Simulation summary

Task: estimate the DFT-r2SCAN result for Sc2SbO in Pmmn.
Answer: E_above_hull 45 meV per atom, atomization energy per atom 5.53 eV atom⁻¹, total DOS at the Fermi energy 0.40 per eV per atom, γ_bare 3.80 mJ/(mol K²), density 5.24 g/cm3 and spin-orbit-corrected formation energy per atom -2.167 eV atom⁻¹

Q: What does DFT-r2SCAN give for Zr2Cr3Ir in Cmcm?
A: The E_above_hull is 115 meV per atom, the atomization energy per atom is 5.10 eV atom⁻¹, the total DOS at the Fermi energy is 0.76 per eV per atom, the γ_bare is 10.74 mJ/(mol K²), the density is 8.99 g/cm3 and the spin-orbit-corrected formation energy per atom is -0.273 eV atom⁻¹.

Task: estimate the PBEsol+DMFT result for TiPt5P in P4/mmm.
Answer: Sommerfeld constant 11.046 mJ/(mol K²)

Q: What does DFT-r2SCAN give for SrPt2ZnGa2 in P-3m1?
A: The E_above_hull is 27 meV per atom, the atomization energy per atom is 4.16 eV atom⁻¹, the total DOS at the Fermi energy is 0.39 per eV per atom, the γ_bare is 5.46 mJ/(mol K²), the density is 9.70 g/cm3 and the spin-orbit-corrected formation energy per atom is -0.757 eV atom⁻¹.

Q: What does r2SCAN+U give for ZnNiP4O12 in C2/c?
A: The heat capacity at 50 K and constant volume is 41 J/(mol K), the heat capacity at 100 K and constant volume is 113 J/(mol K), the heat capacity at 200 K and constant volume is 220 J/(mol K), the heat capacity at 298 K and constant volume is 284 J/(mol K), the heat capacity at 600 K and constant volume is 382 J/(mol K) and the heat capacity at 1000 K and constant volume is 419 J/(mol K).

Q: What does DFT-r2SCAN give for CaCu3Sn4O12 in Im-3?
A: The S_vib(50 K) is 20 J/(mol K), the S_vib(100 K) is 92 J/(mol K), the S_vib(200 K) is 254 J/(mol K), the S_vib(298 K) is 392 J/(mol K), the S_vib(600 K) is 694 J/(mol K) and the S_vib(1000 K) is 936 J/(mol K).

Task: estimate the DFT-r2SCAN result for Sr4BiO7 in P21.
Answer: S_vib(50 K) 29 J/(mol K), S_vib(100 K) 97 J/(mol K), S_vib(200 K) 224 J/(mol K), S_vib(298 K) 322 J/(mol K), S_vib(600 K) 514 J/(mol K) and S_vib(1000 K) 662 J/(mol K)

Task: estimate the DFT-r2SCAN result for PtAsO4 in I41md.
Answer: E_above_hull 152 meV per atom, atomization energy per atom 4.12 eV atom⁻¹, total DOS at the Fermi energy 0.26 per eV per atom, γ_bare 3.60 mJ/(mol K²), density 8.55 g/cm3 and spin-orbit-corrected formation energy per atom -0.810 eV atom⁻¹

Task: estimate the DFT-r2SCAN result for SrZn11 in I41/amd.
Answer: E_above_hull 16 meV per atom, atomization energy per atom 1.71 eV atom⁻¹, total DOS at the Fermi energy 0.16 per eV per atom, γ_bare 4.7 mJ/(mol K²) and density 7.02 g/cm3

Task: estimate the DFT-r2SCAN result for Nb2Fe5GaB2 in P4/mbm.
Answer: E_above_hull 174 meV per atom, atomization energy per atom 5.36 eV atom⁻¹, total DOS at the Fermi energy 0.51 per eV per atom, γ_bare 11.9 mJ/(mol K²) and density 8.24 g/cm3

Q: What does r2SCAN+U give for Ra3TiNb2O9 in C2/m?
A: The E_above_hull is 0.0 meV per atom, the total DOS at the Fermi energy is 0.23 per eV per atom, the γ_bare is 8.1 mJ/(mol K²), the density is 8.27 g/cm3 and the spin-orbit-corrected formation energy per atom is -3.178 eV atom⁻¹.

Experimentally, NbS2 (phase not stated) has a Sommerfeld coefficient of 10.71 mJ/(mol K²).
Q: What does PBEsol+DMFT give for 1T-NbS2 in P-3m1?
A: The Sommerfeld constant is 5.514 mJ/(mol K²).